First-principles data

## orthorhombic Ca2Ag3F7 in Cmc21
DFT-r2SCAN results
ΔH_f: -2.63 eV/atom

## triclinic C12H11BrN2O in P-1
r²SCAN+rVV10 results
n(C 2p) per atom summed over filled states: 2.8
barycentre of the filled part of the C 2p band referenced to the valence band edge E_v: -5.08 eV
n(H 1s) per atom summed over filled states: 0.7
barycentre of the filled part of the H 1s band referenced to the valence band edge E_v: -5.52 eV
n(O 2p) per atom summed over filled states: 4.0
barycentre of the filled part of the O 2p band referenced to the valence band edge E_v: -5.33 eV

## orthorhombic Sc2Ni3Cu4 in Fmmm
DFT-r2SCAN results
Ni–Ni nearest-neighbor distance: 2.34 angstrom
Cu–Cu nearest-neighbor distance: 2.39 angstrom
minimum scandium–copper bond distance d_min: 2.75 angstrom

## Ca2ZnSb2 in Ibam
r²SCAN+rVV10 results
average vibrational frequency of the calcium atoms: 150 cm-1
average vibrational frequency of the zinc atoms: 138 cm-1
average vibrational frequency of the antimony atoms: 103 cm-1

## cubic Ru2ZnSn in Fm-3m
DFT-r2SCAN results
total magnetic moment per atom: 0.11 μ_B/atom

## rhombohedral Ti6Ru6OsAl(14-50) in R-3
DFT-r2SCAN results
workfunction: 4.62 eV

## Y3Ga4Al7 in C2/m
DFT-r2SCAN results
reflectance dip wavelength: 480 nm
reflectivity at the dip wavelength: 62 %

## hexagonal Hf7Ni3 in P63mc
DFT-r2SCAN results
plasma energy: 1.66 eV
square root of the mean-square Fermi velocity: 1.41 ×10⁵ m/s
ρ_0λ product: 27.0 ×10⁻¹⁶ Ω m²
ω_p,min: 1.56 eV
maximum Drude plasma frequency: 1.71 eV
ρλ product along the best axis: 26.6 ×10⁻¹⁶ Ω m²